crystal, symmetry, method, result
Pt1 Si1 Ti1, P-62m, DFT (PBEsol), cell volume V 131.4 Å³; number of atoms in the cell 9
Mo1 Nb1 S2 Se2, R3m, rev-vdW-DF2, "unit cell volume (hexagonal axes, Z = 3) 352.0 Å³"
Co3 Cu4, R3, MACE-MPA-0 (machine-learned potential), unit cell volume (hexagonal axes) 241.4 Å³; number of formula units Z 3; volume per atom 11.50 Å³
Cs2KRuF6, Fm-3m, DFT (r2SCAN), cell volume V 752.8 Å³; number of atoms in the cell 40; volume per atom 18.82 Å³
Lu1 Na1 Te2, P6_3/mmc, DFT (PBEsol), unit cell volume (Z = 2) 241.5 Å³
CuGaAl, Pmmm, DFT-LDA, cell volume (3 atoms) 46.44 Å³
Be2 O5 Sr1 Ti1, R3m, DFT (r2SCAN), unit cell volume (hexagonal axes) 550.8 Å³; number of formula units Z 6; volume per atom 10.20 Å³
fcc LaH3, -, DFT-LDA, unit cell volume 162.5 Å³; number of formula units Z 4